Computed values

Within r2SCAN, half-Heusler LuNiSb (F-43m) is found to have a bulk modulus of 106 GPa.